Task: estimate the DFT (PBEsol) result for Li3Au3Sn2 [P-4m2].
Answer: volume of the conventional unit cell (Z = 1) 138.5 Å³ and volume per atom 17.31 Å³

Task: estimate the DFT (r2SCAN) result for Sr4CoFeN4 [Amm2].
Answer: unit-cell volume (60 atoms) 1072 Å³

Q: What does r2SCAN+rVV10 give for C2H6Ag2N12 [C2/c]?
A: The unit cell volume is 887.0 Å³ and the number of formula units Z is 4.

Task: estimate the rigid-ion Morse (force field) result for BaSrZr2O6 [Pmm2] (remark: doubtful).
Answer: cell volume 145.8 Å³ and number of atoms in the cell 10